## TiRhCu2Ni2 (Imm2)
HSE06 results
bulk modulus: 190 GPa

## Sc₅ZrCu₄ (P4mm)
r2SCAN results
bulk modulus: 87 GPa

## HfFeRhAl (F-43m)
MACE-MPA-0 (machine-learned potential) results
bulk modulus: 179 GPa

## Cu2HgGeS2Te2 (Fmm2)
PET-OMat-S (machine-learned potential) results
bulk modulus: 52 GPa

## SrIr₂CuGa₄ (R3̄m)
r2SCAN results
bulk modulus: 89 GPa

## Ti₂O₃ (P1̄)
r2SCAN+U results
bulk modulus: 180 GPa
experiment: Ti2O3 (α-Al2O3 type, R-3c): bulk modulus = 206.44 GPa (296 K, isothermal, Hill average of single-crystal constants, ultrasonic pulse)

## Hf4In2BN (P-3m1)
r2SCAN results
bulk modulus: 130 GPa

## RhPdSi (F4̄3m)
r2SCAN results
bulk modulus: 203 GPa